DFT results

Within r2SCAN, Y3Pd2Ga7 [R-3m] is found to have a unit-cell volume (hexagonal axes, 36 atoms) of 659.7 Å³.
Within r2SCAN, Se4 Sr1 Y2 [No. 227] is found to have a unit-cell volume of 1810 Å³ and a number of atoms in the cell of 56.
Co2 Ni1 Si6 [No. 69] was studied in PET-OMAD-S (machine-learned potential), where its unit-cell volume (Z = 4) equals 453.3 Å³.
Within r2SCAN, Li2 S3 Si1 [No. 36] is found to have a unit-cell volume of 469.6 Å³ and a number of formula units Z of 4.
Within PBEsol, B1 Ge1 Li1 S4 [No. 82] is found to have a unit-cell volume of 261.8 Å³ and a number of formula units Z of 2.
O1 Zn2 [No. 36] was studied in r2SCAN, where its unit-cell volume (156 atoms) equals 2050 Å³ and its volume per atom equals 13.14 Å³.
Ba2 H2 Se1 [No. 139] was studied in optB88-vdW, where its unit-cell volume equals 249.0 Å³ and its number of atoms in the cell equals 10.
Within r2SCAN, Al5 Cs1 Mg6 Te14 [No. 1] is found to have a unit-cell volume of 894.1 Å³, a number of atoms in the cell of 26 and a volume per atom of 34.39 Å³.
Hf4 N3 [No. 160] was studied in r2SCAN, where its unit-cell volume (hexagonal axes, 21 atoms) equals 278.0 Å³ and its volume per atom equals 13.24 Å³.
CaMn2O4 [I41/a] was studied in r²SCAN+U+rVV10, where its unit-cell volume (Z = 4) equals 320.9 Å³.
Ga1 Li1 Pt1 Ti1 [No. 216] was studied in TM, where its unit-cell volume equals 222.9 Å³ and its number of formula units Z equals 4.
ZrVSi [Pnma] was studied in r2SCAN, where its unit-cell volume (12 atoms) equals 196.6 Å³.
Within r2SCAN, Fe5 S4 [No. 87] is found to have a unit-cell volume (18 atoms) of 271.5 Å³.
P2 Sr1 [No. 139] was studied in r2SCAN, where its unit-cell volume (Z = 2) equals 152.4 Å³.
Within HSE06+D3(BJ), SnZrS3Se [Cm] is found to have a unit-cell volume (12 atoms) of 270.4 Å³.
Within PBEsol, Ni2 Si2 Zr1 [No. 69] is found to have a unit-cell volume of 268.2 Å³ and a number of atoms in the cell of 20.
Within r2SCAN, Pb2CdSnTe4 [R3m] is found to have a unit-cell volume (hexagonal axes) of 779.2 Å³ and a number of atoms in the cell of 24.
Within PBEsol, Y2Fe3RuGe4 [C222] is found to have a unit-cell volume of 319.4 Å³ and a number of formula units Z of 2.
Within BEEF-vdW, Ge2 P1 Ti3 Zr3 [No. 189] is found to have a unit-cell volume of 158.6 Å³ and a number of atoms in the cell of 9.
Within r²SCAN+rVV10, Al1 Te1 Y1 [No. 129] is found to have a unit-cell volume (6 atoms) of 157.4 Å³ and a volume per atom of 26.23 Å³.
Within HSE06, Co3 Fe3 Mn1 Pt1 [No. 99] (remark: not the ground state; doubtful: it relaxed to a cell whose proportions differ from the given one's by over 8%) is found to have a unit-cell volume (8 atoms) of 105.4 Å³.
Within HSE06, Ba3 Hf2 O7 [No. 139] is found to have a unit-cell volume of 379.2 Å³, a number of atoms in the cell of 24 and a volume per atom of 15.80 Å³.
Within r²SCAN+rVV10, Na1 O2 Pr1 [No. 141] is found to have a unit-cell volume of 250.7 Å³ and a number of formula units Z of 4.
Pt1 Rh2 [No. 71] was studied in vdW-DF, where its unit-cell volume (Z = 2) equals 91.68 Å³.